DFT results

formula & symmetry & case & theory & remark & DFT-r2SCAN reaction barrier for H$_{2}$O dissociation starting from the free molecule and clean surface [eV] & activation barrier E$_{a}$ for H$_{2}$O(ads) dissociation calculated with the r2SCAN functional [eV] & H$_{2}$O dissociation TS energy (r2SCAN) [eV] \\
\hline
Au$_{2}$NbTi$_{2}$B$_{4}$ & P-3m1, #164 & (0001) surface & r2SCAN & on (0001), next to Au & 1.39 & 1.66 & 1.39 \\